Calculated properties

The Na_Sn–Na_Sn pair in alpha-tin(II) oxide in P4/nmm was studied in HSE06, where its pair binding energy (Na_Sn[1-] + Na_Sn[1-] -> (Na_Sn-Na_Sn)[2-], energy released on pairing) equals -0.15 eV.
The Cl_C–B_C pair in 4H-carborundum in P63mc was studied in r2SCAN, where its pair binding energy (B_C[1-] + Cl_C[3+] -> (B_C-Cl_C)[2+], energy released on pairing) equals 1.47 eV, its pair binding energy (B_C[1-] + Cl_C[2+] -> (B_C-Cl_C)[1+], energy released on pairing) equals 1.09 eV, its pair binding energy (B_C[1-] + Cl_C[1+] -> (B_C-Cl_C)[0], energy released on pairing) equals 0.80 eV, its pair binding energy (B_C[1-] + Cl_C[0] -> (B_C-Cl_C)[1-], energy released on pairing) equals 0.42 eV and its pair binding energy (B_C[1-] + Cl_C[1-] -> (B_C-Cl_C)[2-], energy released on pairing) equals 0.13 eV.
Within HSE06, the V_F–V_Ca pair in calcium difluoride in Fm-3m is found to have a pair binding energy (EF at midgap, energy released on pairing) of 1.37 eV and a pair binding energy (EF at the CBM, energy released on pairing) of -0.83 eV.
Within r2SCAN, the V_O–As_Ge pair in rutile germanium(IV) oxide is found to have a pair binding energy (As_Ge[1+] + V_O[2+] -> (As_Ge-V_O)[3+], energy released on pairing) of -0.78 eV, a pair binding energy (As_Ge[1+] + V_O[0] -> (As_Ge-V_O)[1+], energy released on pairing) of 1.39 eV and a pair binding energy (As_Ge[1-] + V_O[0] -> (As_Ge-V_O)[1-], energy released on pairing) of 1.45 eV.
Within r2SCAN, the Y_Ti–Nb_Ti pair in anatase (titanium(IV) oxide) is found to have a pair binding energy (Nb_Ti[1+] + Y_Ti[0] -> (Nb_Ti-Y_Ti)[1+], energy released on pairing) of 0.03 eV and a pair binding energy (Nb_Ti[1+] + Y_Ti[1-] -> (Nb_Ti-Y_Ti)[0], energy released on pairing) of 0.08 eV.
The Mg_Hf–C_O pair in m-hafnium(IV) oxide was studied in PBE0, where its pair binding energy (C_O[4+] + Mg_Hf[2-] -> (C_O-Mg_Hf)[2+], energy released on pairing) equals 3.44 eV, its pair binding energy (C_O[3+] + Mg_Hf[2-] -> (C_O-Mg_Hf)[1+], energy released on pairing) equals 2.61 eV, its pair binding energy (C_O[2+] + Mg_Hf[2-] -> (C_O-Mg_Hf)[0], energy released on pairing) equals 2.04 eV, its pair binding energy (C_O[0] + Mg_Hf[2-] -> (C_O-Mg_Hf)[2-], energy released on pairing) equals 0.47 eV and its pair binding energy (C_O[2-] + Mg_Hf[2-] -> (C_O-Mg_Hf)[4-], energy released on pairing) equals -1.53 eV.
Within HSE06, Sb on Ge's site next to Sn on Ge's site in diamond-cubic Ge in Fd-3m is found to have a pair binding energy (Sb_Ge[1+] + Sn_Ge[0] -> (Sb_Ge-Sn_Ge)[1+], energy released on pairing) of 0.00 eV.
Within HSE06, the Ti_Hf–Sr_Hf pair in ordered Hf0.5Zr0.5O2 in Pc (ordered arrangement of the alloy atoms) is found to have a pair binding energy (Sr_Hf[2-] + Ti_Hf[0] -> (Sr_Hf-Ti_Hf)[2-], energy released on pairing) of 0.34 eV, a pair binding energy (Sr_Hf[2-] + Ti_Hf[1-] -> (Sr_Hf-Ti_Hf)[3-], energy released on pairing) of -0.19 eV and a pair binding energy (Sr_Hf[2-] + Ti_Hf[2-] -> (Sr_Hf-Ti_Hf)[4-], energy released on pairing) of -0.44 eV.
Within r2SCAN, the V_Ga–In_Ga pair in zinc-blende gallium monoarsenide (remark: In_Ga–v_Ga can rearrange into a lower defect; v_Ga can rearrange into a lower defect) is found to have a pair binding energy (In_Ga[0] + V_Ga[1-] -> (In_Ga-V_Ga)[1-], energy released on pairing) of 0.09 eV, a pair binding energy (In_Ga[0] + V_Ga[2-] -> (In_Ga-V_Ga)[2-], energy released on pairing) of 0.13 eV and a pair binding energy (In_Ga[0] + V_Ga[3-] -> (In_Ga-V_Ga)[3-], energy released on pairing) of 0.07 eV.
Within r2SCAN, the V_O–F_O pair in wurtzite zinc monoxide is found to have a pair binding energy (F_O[1+] + V_O[2+] -> (F_O-V_O)[3+], energy released on pairing) of -0.80 eV and a pair binding energy (F_O[1+] + V_O[0] -> (F_O-V_O)[1+], energy released on pairing) of 0.05 eV.
The Li_i–Be_Ga pair in monoclinic gallium sesquioxide was studied in HSE06, where its pair binding energy (Be_Ga[0] + Li_i[1+] -> (Be_Ga-Li_i)[1+], energy released on pairing) equals 0.48 eV and its pair binding energy (Be_Ga[1-] + Li_i[1+] -> (Be_Ga-Li_i)[0], energy released on pairing) equals 1.16 eV.
The O_i–Ge_Zr pair in monoclinic zirconium(IV) oxide was studied in PBE0, where its pair binding energy (Ge_Zr[0] + O_i[2+] -> (Ge_Zr-O_i)[2+], energy released on pairing) equals 0.56 eV, its pair binding energy (Ge_Zr[0] + O_i[1+] -> (Ge_Zr-O_i)[1+], energy released on pairing) equals 0.66 eV, its pair binding energy (Ge_Zr[0] + O_i[0] -> (Ge_Zr-O_i)[0], energy released on pairing) equals 0.47 eV, its pair binding energy (Ge_Zr[0] + O_i[2-] -> (Ge_Zr-O_i)[2-], energy released on pairing) equals 0.40 eV and its pair binding energy (Ge_Zr[2-] + O_i[2-] -> (Ge_Zr-O_i)[4-], energy released on pairing) equals -0.18 eV.
Within HSE06, the Hf_Si–C_O pair in quartz (silicon(IV) oxide) in P3221 (remark: C_O–Hf_Si(+1) may not be converged; the host may rearrange around C_O–Hf_Si(+1)) is found to have a pair binding energy (C_O[1+] + Hf_Si[0] -> (C_O-Hf_Si)[1+], energy released on pairing) of 0.92 eV.
Within HSE06, the V_Si–V_Ge pair in zinc-blende Si0.5Ge0.5 in F-43m (ordered arrangement of the alloy atoms) (remark: v_Ge–v_Si(0) can rearrange into a lower defect; v_Ge–v_Si can rearrange into a lower defect; v_Ge(0) can rearrange into a lower defect) is found to have a pair binding energy (neutral defects, energy released on pairing) of 1.94 eV.
Within r2SCAN, the N_i–Sc_Al pair in wurtzite aluminium nitride in P63mc is found to have a pair binding energy (Sc_Al[0] + N_i[2+] -> (Sc_Al-N_i)[2+], energy released on pairing) of 0.14 eV, a pair binding energy (Sc_Al[0] + N_i[1+] -> (Sc_Al-N_i)[1+], energy released on pairing) of 0.11 eV, a pair binding energy (Sc_Al[0] + N_i[0] -> (Sc_Al-N_i)[0], energy released on pairing) of 0.61 eV, a pair binding energy (Sc_Al[0] + N_i[1-] -> (Sc_Al-N_i)[1-], energy released on pairing) of 0.68 eV and a pair binding energy (Sc_Al[0] + N_i[3-] -> (Sc_Al-N_i)[3-], energy released on pairing) of 0.89 eV.
Within r2SCAN, the Sn_Si–Se_Si pair in diamond cubic elemental silicon is found to have a pair binding energy (Se_Si[2+] + Sn_Si[0] -> (Se_Si-Sn_Si)[2+], energy released on pairing) of 0.35 eV, a pair binding energy (Se_Si[1+] + Sn_Si[0] -> (Se_Si-Sn_Si)[1+], energy released on pairing) of 0.28 eV and a pair binding energy (Se_Si[0] + Sn_Si[0] -> (Se_Si-Sn_Si)[0], energy released on pairing) of 0.23 eV.
Within r2SCAN, the Zn_Ga–Si_Ga pair in CuAu-I ordered In0.5Ga0.5As in P-4m2 (ordered arrangement of the alloy atoms) is found to have a pair binding energy (Si_Ga[1+] + Zn_Ga[1-] -> (Si_Ga-Zn_Ga)[0], energy released on pairing) of 0.29 eV.
Within r2SCAN, Ge on La's site next to interstitial H in hexagonal La2O3 in P-3m1 (remark: the host may rearrange around Ge_La–H_i(0)) is found to have a pair binding energy (Ge_La[1+] + H_i[1-] -> (Ge_La-H_i)[0], energy released on pairing) of 0.98 eV.
Mg on B's site next to Mg on B's site in h-BN in P63/mmc was studied in HSE06 (remark: Mg_B–Mg_B(+2) can rearrange into a lower defect; the host may rearrange around Mg_B–Mg_B(+2); Mg_B–Mg_B can rearrange into a lower defect), where its pair binding energy (Mg_B[1+] + Mg_B[1+] -> (Mg_B-Mg_B)[2+], energy released on pairing) equals 1.95 eV.
The F_O–Al_Sn pair in rutile tin(IV) oxide in P42/mnm was studied in PBE0, where its pair binding energy (Al_Sn[0] + F_O[1+] -> (Al_Sn-F_O)[1+], energy released on pairing) equals 0.42 eV and its pair binding energy (Al_Sn[1-] + F_O[1+] -> (Al_Sn-F_O)[0], energy released on pairing) equals 0.80 eV.
Within HSE06, Mg on Sc's site next to a vacancy of O in cubic Sc2O3 in Ia-3 (remark: the host may rearrange around Mg_Sc(+1)) is found to have a pair binding energy (Fermi level at the host's own trapped hole's level, energy released on pairing) of 0.14 eV.